Simulation summary

Compound, Symmetry, Theory, Calculated electronic band gap [eV]
AgHg2AlS4, I-42m, HSE06, 1.57